DFT results

- PdPaBr6 (space group C2/m): r2SCAN+rVV10 ⟨q_Bader⟩(Pd) 0.40 e, ⟨q_Bader⟩(Pa) 2.39 e, ⟨q_Bader⟩(Br) -0.46 e
- ZrNbGe2Sb2 (space group P4mm): DFT (r2SCAN) plasma frequency ω_p 3.10 eV, RMS Fermi velocity 5.11 ×10⁵ m/s, figure of merit ρ_0λ 27.6 ×10⁻¹⁶ Ω m², minimum plasma frequency 1.63 eV, Drude plasma energy (maximum over directions) 3.62 eV, figure of merit ρλ along the optimal transport axis 20.6 ×10⁻¹⁶ Ω m²
- Y2Pd6P (space group Fm-3m): DFT (r2SCAN) (remark: elastically unstable) elastic stiffness constant C11 195 GPa, elastic stiffness constant C12 113 GPa, elastic stiffness constant C44 -8.2 GPa
- Fd-3m YIr2(100) on Pmc21 AlGaN2(100) [wurtzite (11-20)]: r2SCAN+rVV10 (remark: this method failed a lab check: work of separation) ideal work of separation 2.58 J/m²
- P63mc cadmium sulfide (11-20) on Pbca hafnium oxide (001): r2SCAN+rVV10 ideal work of separation 0.72 J/m², smallest cross-interface atomic separation 2.19 angstrom, interface dipole barrier -0.56 eV
- ScNiAl4 (space group Cmcm): DFT (r2SCAN) E_form -0.53 eV atom⁻¹
- Hf2NiSb (space group P21/m): DFT (r2SCAN) net magnetic moment μ 0.06 Bohr magnetons per atom
- B2 IrAl, (110) face: DFT (PBEsol) E_surf 2.03 J/m²
- Sc3Co7B2 (space group R-3m): DFT (r2SCAN) net magnetic moment μ 0.00 Bohr magnetons per atom
- GaV2O6 (space group Cm): hybrid DFT (HSE06) calculated min. direct gap 3.19 eV, calculated density 3.36 g/cm3, signed distance to the hull of all other phases (positive above) 41 meV per atom
- KInO2 (space group R-3m): DFT (r2SCAN) calculated density 5.33 g/cm3, signed distance to the hull of all other phases (positive above) -117 meV per atom, cohesive energy E_c 4.05 eV atom⁻¹
- MnNiRuZn (space group P4mm): DFT (r2SCAN) ⟨q_Bader⟩(Mn) 0.66 e, ⟨q_Bader⟩(Ni) -0.36 e, ⟨q_Bader⟩(Ru) -0.53 e, ⟨q_Bader⟩(Zn) 0.23 e
- Ba3Cr2WO9 (space group P63/mmc), for T = 300 K: r2SCAN+U lattice thermal conductivity along the a axis 6.2 W/m-K, phonon thermal conductivity along b 6.2 W/m-K, phonon thermal conductivity parallel to c 7.1 W/m-K
- c-indium oxide, N dopant on an O site adjacent to a Ti dopant on an In site (NO–TiIn): hybrid DFT (HSE06) magnetic moment (q = +3) 1 μ_B, magnetic moment (q = +2) 0 μ_B, magnetic moment (q = 0) 0 μ_B
- chalcopyrite CdSiSb2: r2SCAN+rVV10 with HSE06 band edges Fermi-level limit for hole doping measured upward from the top of the valence band -0.14 eV, depth of the n-type pinning level below E_C 0.28 eV
- Y2ScZnO (space group P4/mmm): DFT (r2SCAN) shortest Sc–O bond length 2.19 angstrom, shortest Y–O bond length 2.35 angstrom, shortest Y–Zn bond length 3.22 angstrom